DFT results

## orthorhombic GaAl4P5 (Imm2)
DFT (r2SCAN) results
upper limit of the phonon spectrum: 492 cm^-1
highest zone-center longitudinal optical phonon frequency: 492 cm^-1
⟨ω_ph⟩: 297 cm^-1
Debye characteristic temperature from the first moment of the phonon spectrum: 570 K
maximum phonon gap: 13 cm^-1
zero-point vibrational energy: 55.2 meV/atom

## orthorhombic RbHo2Cu3S5 (Cmcm)
DFT (r2SCAN) results
upper limit of the phonon spectrum: 350 cm^-1
highest zone-center longitudinal optical phonon frequency: 350 cm^-1
⟨ω_ph⟩: 166 cm^-1
Debye characteristic temperature from the first moment of the phonon spectrum: 319 K
maximum phonon gap: 35 cm^-1
zero-point vibrational energy: 30.9 meV/atom

## trigonal AgCoRhF6 (P312)
r2SCAN+U results
upper limit of the phonon spectrum: 542 cm^-1
highest zone-center longitudinal optical phonon frequency: 536 cm^-1
⟨ω_ph⟩: 266 cm^-1
Debye characteristic temperature from the first moment of the phonon spectrum: 510 K
maximum phonon gap: 59 cm^-1
zero-point vibrational energy: 49.5 meV/atom

## rhombohedral CuCrF6 (R-3)
r2SCAN+U results
upper limit of the phonon spectrum: 678 cm^-1
highest zone-center longitudinal optical phonon frequency: 678 cm^-1
⟨ω_ph⟩: 316 cm^-1
Debye characteristic temperature from the first moment of the phonon spectrum: 606 K
maximum phonon gap: 0 cm^-1
zero-point vibrational energy: 58.7 meV/atom

## orthorhombic FeCo6Ga5 (Cmmm)
DFT (r2SCAN) results
upper limit of the phonon spectrum: 291 cm^-1
⟨ω_ph⟩: 199 cm^-1
Debye characteristic temperature from the first moment of the phonon spectrum: 382 K
maximum phonon gap: 0 cm^-1
zero-point vibrational energy: 37.1 meV/atom
specific heat at constant volume at 298 K: 0.364 J g⁻¹ K⁻¹

## cubic AgAl5S8 (F-43m)
DFT (r2SCAN) results
upper limit of the phonon spectrum: 486 cm^-1
highest zone-center longitudinal optical phonon frequency: 482 cm^-1
⟨ω_ph⟩: 263 cm^-1
Debye characteristic temperature from the first moment of the phonon spectrum: 505 K
maximum phonon gap: 33 cm^-1
zero-point vibrational energy: 49.0 meV/atom

## monoclinic MgMn2WO6 (P21/c)
r2SCAN+U results
upper limit of the phonon spectrum: 816 cm^-1
⟨ω_ph⟩: 345 cm^-1
Debye characteristic temperature from the first moment of the phonon spectrum: 662 K
maximum phonon gap: 55 cm^-1
zero-point vibrational energy: 64.2 meV/atom
specific heat at constant volume at 298 K: 0.468 J g⁻¹ K⁻¹

## hexagonal NbGe2 (P6222)
DFT (r2SCAN) results
upper limit of the phonon spectrum: 273 cm^-1
⟨ω_ph⟩: 178 cm^-1
Debye characteristic temperature from the first moment of the phonon spectrum: 342 K
maximum phonon gap: 0 cm^-1
zero-point vibrational energy: 33.1 meV/atom
specific heat at constant volume at 298 K: 0.294 J g⁻¹ K⁻¹

## orthorhombic NaTa3O8 (Ibam)
DFT (r2SCAN) results
upper limit of the phonon spectrum: 900 cm^-1
⟨ω_ph⟩: 375 cm^-1
Debye characteristic temperature from the first moment of the phonon spectrum: 719 K
maximum phonon gap: 0 cm^-1
zero-point vibrational energy: 69.7 meV/atom
specific heat at constant volume at 298 K: 0.322 J g⁻¹ K⁻¹

## epsilon-Fe5Al8
DFT (r2SCAN) results
upper limit of the phonon spectrum: 433 cm^-1
⟨ω_ph⟩: 251 cm^-1
Debye characteristic temperature from the first moment of the phonon spectrum: 482 K
maximum phonon gap: 0 cm^-1
zero-point vibrational energy: 46.8 meV/atom
specific heat at constant volume at 298 K: 0.572 J g⁻¹ K⁻¹

## Sr3Ga3Ge2NbO14 (P321)
DFT (r2SCAN) results
upper limit of the phonon spectrum: 833 cm^-1
highest zone-center longitudinal optical phonon frequency: 833 cm^-1
⟨ω_ph⟩: 360 cm^-1
Debye characteristic temperature from the first moment of the phonon spectrum: 690 K
maximum phonon gap: 40 cm^-1
zero-point vibrational energy: 66.9 meV/atom

## rhombohedral SrCuF6 (R-3m)
DFT (r2SCAN) results
remark: has imaginary modes; may be too low, without LO-TO splitting
upper limit of the phonon spectrum: 598 cm^-1